Computed values

At the r²SCAN+rVV10 level, the (102̄) surface of BiAsTe₃ (space group P2₁/m) (Te-terminated, with BiTe, As and Te beneath) shows a surface energy per unit area of 0.34 J/m^2.

According to r²SCAN + SOC, PtFe₇ (space group Im3̄m) has a spin magnetization of 2.34 T.

At the r2SCAN level, NaTbGeO4 (space group Pnma) shows a V_zz(Na) of 1.24 ×10²¹ V/m², a Na quadrupolar asymmetry parameter η_Q of 0.31, a size of the Na NMR quadrupolar coupling C_Q of 3.11 MHz, a highest pure quadrupole resonance frequency of sodium of 1.58 MHz, a V_zz(Ge) of 6.14 ×10²¹ V/m² and a Ge quadrupolar asymmetry parameter η_Q of 0.98.

At the r²SCAN+DMFT at 600 K with J = 1.2 eV and a fixed double counting, paramagnetic, with an assumed rate for phonons level, manganese antimony nitride (space group P4̄m2) (j: 1.2, double counting: fixed, bands: r2scan, kelvin: 600) shows an electrical resistivity ρ of the paramagnetic phase at 600 K from DMFT of 3341 μΩ cm.

At the r2SCAN level, RhCoHfMg (space group P4mm) shows a modulus of rigidity (G) of 70.3 GPa, an elastic modulus of 177 GPa, a transverse contraction ratio of 0.26, a ρ of 9.78 g/cm^3, a bulk modulus under hydrostatic loading of 123 GPa and an elastic anisotropy (universal index) of 0.17.

According to r²SCAN+U, MoSn₂TlF₈ (space group P1̄) has a net magnetic moment μ of 0.25 μB/atom.

At the HSE06 + SOC level, InHg₂AgS₄ (space group I4̄2m) shows a 600 K conductivity-to-relaxation-time ratio (undoped) of 0.00068 ×10¹⁸ per Ω m s and a 900 K conductivity-to-relaxation-time ratio (undoped) of 0.024 ×10¹⁸ per Ω m s.

At the PBEsol level, Ni₃Pt₄Pd (space group I4/mmm) (biaxial ε_∥ = +1.5%, (110) plane) shows a calculated E_gap of 0.00 eV.

According to r²SCAN+U, 2H delafossite cuprous chromite has a size of the Cr NMR quadrupolar coupling C_Q of 5.18 MHz, a highest pure quadrupole resonance frequency of chromium of 2.60 MHz, a V_zz(O) of 2.71 ×10²¹ V/m², an O quadrupolar asymmetry parameter η_Q of 0.05, a size of the O NMR quadrupolar coupling C_Q of 1.68 MHz and a highest pure quadrupole resonance frequency of oxygen of 0.502 MHz.

At the r2SCAN level, KEuN₄H₈ (space group C2/c) shows a 300 K effective density of valence-band states N_V of 3.2e+20 cm^-3, an energy offset ΔE to the next same-spin valence band of 0.00 eV and an energy spacing ΔE between the α- and β-spin valence-band tops of 0.49 eV.

According to r2SCAN, WZrCSi (space group R3m) has a N(E) within ~0.2 eV of E_F of 0.252 states/eV per atom and a mean carrier speed at the Fermi energy of 3.237 10⁵ m/s.

According to r2SCAN, paramelaconite (Cu₄O₃) (biaxial ε_∥ = -0.8%, (110) plane) has a relative change in the (110) interplanar spacing of 1.436 %.